First-principles data

compound, symmetry, theory, electron mass (at 6° from [1−10]) [m_e], electron mass (at 15° from [111]) [m_e], electron mass (at 11° from c) [m_e]
C15H11CrNO3, #2, r2SCAN+rVV10, 5.9, 14, 29